CuS<sub>2</sub> (space group Pnnm, no. 58) / PBEsol+DMFT / γ<sub>el</sub> 2.994 mJ/(mol K²)